DFT results

Within PBEsol, NiPt₂Au₉ in C2/m is found to have an average bond length from Pt to its 12 closest atoms of 2.807 Å and an average bond length from Ni to its 12 closest atoms of 2.798 Å.